First-principles data

At the HSE06 level, B_i^0 in tetragonal CaLa2Si2 [P4/mbm] (30 atoms per supercell, pure elements as reference) (remark: doubtful: it includes the strain energy of another functional's geometry) shows a formation energy of 1.42 eV.
At the r2SCAN level, cubic AgSeF6 [Fm-3m] shows a states at the Fermi level per eV per atom of its element (Ag 4d) of 0.31, a states at the Fermi level per eV per atom of its element (Se 4p) of 0.017 and a states at the Fermi level per eV per atom of its element (F 2p) of 0.10.
According to r2SCAN, orthorhombic Li2MgN2H2 [Pbcn] has an energy above hull of 0.0 meV/atom, a cohesive energy of 3.42 eV/atom and a density of 1.80 g/cm³.
According to an optimally tuned hybrid (PBE-based, with a spin-orbit correction), Zr3SnO8 [I-42m] has a calculated excess of the least direct gap over the band gap, by the optimally tuned hybrid of 0.09 eV.
According to r2SCAN, rhombohedral WGa12Al6 [R-3] has a resistivity times mean free path along worst axis of 17.1 ×10⁻¹⁶ Ω m².
At the r2SCAN level, B32 sodium thallide shows a unscreened plasma energy of free electrons of 3.66 eV, a lowest plasmon of 9.62 eV, a plasmonic quality −ε1/ε2 at 633 nm of 0.78, a sunlight absorbed by an opaque piece of 35 %, a daylight through a 10 nm film of 21 % and a mean interband ε2 from 800 to 2500 nm of 30.
At the r2SCAN level, CeSi2 [I41/amd] shows a magnetisation of 0.17 T and a spin polarisation at Fermi level of 14 %.
According to r2SCAN+D3(BJ), monoclinic HfSnS4 [Cm] has a highest zone-centre vibration of the computed cell of 360.5 cm⁻¹.
According to HSE06, cubic double perovskite Ba2YBiO6 (111) (terminated by half a plane of Bi over BaO3, from the bulk band edges) has a surface electron affinity of 1.50 eV.
At the r2SCAN level, tetragonal Mn2Au6Al [P42/mnm] shows a states at the Fermi level per eV per atom of its element (Mn 3d) of 0.24, a states at the Fermi level per eV per atom of its element (Au 5d) of 0.057 and a states at the Fermi level per eV per atom of its element (Al 3p) of 0.33.
At the r2SCAN level, cubic Nb12SnGe3 (111) [Fm-3] shows a surface energy of 1.95 J/m².
At the HSE06 level, conduction-band electrons in rhombohedral RbSmO2 [R-3m] shows a Seebeck coefficient at 300 K (doping 1e+18 per cm³) of -528 μV/K, a Seebeck coefficient at 300 K (doping 1e+19 per cm³) of -332 μV/K, a Seebeck coefficient at 300 K (doping 1e+20 per cm³) of -150 μV/K and a Seebeck coefficient at 300 K (doping 1e+21 per cm³) of -40 μV/K.
According to PET-OMAD-S (machine-learned potential), trigonal RbIrTe2 [P-3m1] has a formation energy of -0.48 eV per atom.
According to r2SCAN, tetragonal IrCuGa4 [P4/mmm] has a density of states within about 0.2 eV of the Fermi level of 0.438 states/eV per atom, a Drude plasma energy (mean over directions) of 7.238 eV, a Drude plasma energy (in the basal plane) of 7.436 eV, a Drude plasma energy (along c) of 6.825 eV, a resistivity times mean free path, ρλ (mean over directions) of 8.865 10⁻¹⁶ Ω m² and a resistivity times mean free path, ρλ (in the basal plane) of 8.521 10⁻¹⁶ Ω m².
According to r2SCAN, tetragonal Ca2MgPt3Zn4 [P-4m2] has an electrons per atom (filled shells, Pt 5d) of 9.5, a band centre from the Fermi level (filled shells, Pt 5d) of -3.19 eV, an electrons per atom (filled shells, Zn 3d) of 10 and a band centre from the Fermi level (filled shells, Zn 3d) of -7.38 eV.
At the r2SCAN+rVV10 level, orthorhombic Rb2CuBr2Cl2 [Cmce] shows an electron mass (along b) of 3.3 m_e and an electron mass (along c) of 3.3 m_e.